Calculated properties

| Formula | Symmetry | experimental value | Theory | Result |
|---|---|---|---|---|
| thenardite-type Cd2SiO4 | - | - | a learned potential, quasi-harmonic to first order, at constant pressure, on a structure that the potential relaxed and DFT didn't | heat capacity at constant pressure at 300 K by a learned potential 129.5 J/(mol K) |
| fcc La | Fm-3m | La (P63/mmc): Grüneisen parameter 0.7, heat capacity 6.27 cal/(mol K) (273 K); La (α, P63/mmc): standard entropy 56.902 J/(mol K) (298 K) | DFT (PBEsol) | mean Grüneisen parameter at 300 K 0.093; heat capacity at constant pressure at 300 K 25.97 J/(mol K); entropy at 298.15 K 59.19 J/(mol K) |